Simulation summary

[r²SCAN, harmonic, at constant volume] BaInPbH in #156, element: Ba: harmonic heat capacity at 298 K by r2SCAN = 83.2 J/(mol K)
[r²SCAN, harmonic, at constant volume] w-AlN: harmonic heat capacity at 298 K by r2SCAN = 29.6 J/(mol K); vs experimental value: heat capacity 30.6 J/(mol K) (ceramic)